| crystal | space group | system | theory | remark | result |
|---|---|---|---|---|---|
| Ti2CSn MAX phase | P63/mmc | - | DFT (r2SCAN) | - | average DOS within approximately ±0.2 eV of the Fermi level 0.429 states/eV per atom |
| Hf-Rh-Ir-Al compound Hf3RhIr2Al3 | #189 | - | DFT (r2SCAN) | - | magnetic moment per atom 0.00 μ_B/atom |
| MnCO3·H2O | #14 | double counting: following, kelvin: 600 | PBEsol+DMFT at 600 K, paramagnetic | - | paramagnetic DFT+DMFT gap 4.7 eV; largest PM-state long-lived site magnetic moment along one axis calculated with DMFT 4.9 μB; max. local √⟨m_z²⟩ (DMFT) 4.88 μB |
| layered perovskite potassium tetrafluorozincate | - | - | SevenNet-l3i5 (machine-learned potential) | - | min. optical phonon freq. at Γ (imag. as negative) 93.84 cm⁻¹ |
| Cs2FBr | #123 | - | HSE06@PBE | - | calculated energy band gap 5.45 eV |
| CuAu-ordered Ga0.5Al0.5As | - | - | optB86b-vdW | - | heat of formation -0.42 eV per atom |
| BaSrZrSnO6 | #47 | - | DFT-PBEsol | without LO-TO splitting | top zone-centre optical mode 779 cm⁻¹ |
| Ba2SnB2S6 | #147 | - | hybrid DFT (HSE06) | - | calculated energy band gap 1.05 eV |
| lithium cadmium phosphide Li4CdP2 | #156 | - | r2SCAN+rVV10 | - | magnetic moment per atom 0.00 μ_B/atom |
| Si4O5(PO4)2 | #2 | - | hybrid DFT (HSE06) | - | calculated energy band gap 7.44 eV |
| scandium tantalum molybdenum carbide Sc2TaMoC4 | #194 | - | DFT-PBEsol | - | clean-limit coherence length 24 nm; electron–phonon coupling constant times mean square phonon energy 1516 meV²; superconducting gap variation over the Fermi surface 107 %; defect-free London length λL 78 nm; ωln 31.8 meV |
| K2RhC2 | P-3m1 | - | r2SCAN+rVV10 | - | cell volume per atom 23.9 Å³ per atom |